Computed values

Task: estimate the PET-MAD, on structures that it relaxed and DFT didn't result for the (301) surface of Pd4Au5 (I4/mmm) (remark: on (301), next to Pd).
Answer: activation energy for H2* dissociation (ML potential energies and geometries) 0.07 eV and transition-state energy for H2 dissociation (MLIP energies and geometries) -0.24 eV